DFT results

| Crystal | Symmetry | Theory | Mean free path of electrons at 300 K in r2SCAN [nm] |
|---|---|---|---|
| orthorhombic ScNiCu | Cmcm | phonons alone in r²SCAN, at 300 K | 6.3 |